Simulation summary

- HfIn2Sc [P4/mmm]: r²SCAN ΔE_hull 1 meV/atom, cohesive energy E_c 4.20 eV per atom, density of states at the Fermi energy 0.52 per eV per atom, unrenormalised electronic heat capacity coefficient 4.92 mJ/(mol K²), density 8.65 g/cm^3, E_form (SOC) -0.409 eV per atom
- LiMnO4V [Cmcm]: r2SCAN+U vibrational entropy at 50 K 5.6 J/(mol K), vibrational entropy at 100 K 28.0 J/(mol K), vibrational entropy at 200 K 82.6 J/(mol K), vibrational entropy at 298 K 129.5 J/(mol K), vibrational entropy at 600 K 232.4 J/(mol K), vibrational entropy at 1000 K 316.4 J/(mol K)
- FeB-type BMn: r²SCAN vibrational entropy at 50 K 0.4 J/(mol K), vibrational entropy at 100 K 3.4 J/(mol K), vibrational entropy at 200 K 15.0 J/(mol K), vibrational entropy at 298 K 26.8 J/(mol K), vibrational entropy at 600 K 55.2 J/(mol K), vibrational entropy at 1000 K 79.0 J/(mol K); vs observed: standard entropy = 32.4 J/(mol K) (orthorhombic, 298.15 K)
- HgNi [Pm-3m]: PBEsol+DMFT Sommerfeld parameter γ 4.070 mJ/(mol K²)
- Sc2Zn15Ga2 [R-3m]: r²SCAN ΔE_hull 18 meV/atom, cohesive energy E_c 2.09 eV per atom, density of states at the Fermi energy 0.24 per eV per atom, unrenormalised electronic heat capacity coefficient 10.8 mJ/(mol K²), density 6.98 g/cm^3
- Fe5RuV6 [Immm]: r²SCAN ΔE_hull 107 meV/atom, cohesive energy E_c 4.90 eV per atom, density of states at the Fermi energy 0.94 per eV per atom, unrenormalised electronic heat capacity coefficient 26.6 mJ/(mol K²), density 7.50 g/cm^3
- ordered VS1.5Se0.5 [Pm]: PBEsol+DMFT Sommerfeld parameter γ 13.617 mJ/(mol K²)
- Co2CuLa3 [P2_1/c]: r²SCAN ΔE_hull 95 meV/atom, cohesive energy E_c 4.20 eV per atom, density of states at the Fermi energy 0.63 per eV per atom, unrenormalised electronic heat capacity coefficient 8.88 mJ/(mol K²), density 7.18 g/cm^3
- Nb2SiB [P63/mmc]: PBEsol+DMFT Sommerfeld parameter γ 4.776 mJ/(mol K²)
- Al4IrNiSc2 [Amm2]: r²SCAN ΔE_hull 40 meV/atom, cohesive energy E_c 5.07 eV per atom, density of states at the Fermi energy 0.55 per eV per atom, unrenormalised electronic heat capacity coefficient 10.32 mJ/(mol K²), density 5.64 g/cm^3, E_form (SOC) -0.791 eV per atom
- Mg24Tb5 [I-43m]: r²SCAN ΔE_hull 13 meV/atom, density of states at the Fermi energy 0.61 per eV per atom, unrenormalised electronic heat capacity coefficient 42.0 mJ/(mol K²), density 3.21 g/cm^3
- Ni2S [C2/c]: r²SCAN ΔE_hull 98 meV/atom, cohesive energy E_c 4.35 eV per atom, density of states at the Fermi energy 0.60 per eV per atom, unrenormalised electronic heat capacity coefficient 4.23 mJ/(mol K²), density 6.41 g/cm^3